First-principles data

1. Y2B3C2 (Cmmm): r2SCAN intrinsic (phonon-limited) resistivity along the easy transport direction at 300 K 16.10 micro-ohm cm